First-principles data

formula; space group; method; remark; energy to give off solid S [eV per S atom]
cobalt phosphosulphide (CoPS); P2_13; r²SCAN+rVV10; the crystal is unstable; 0.84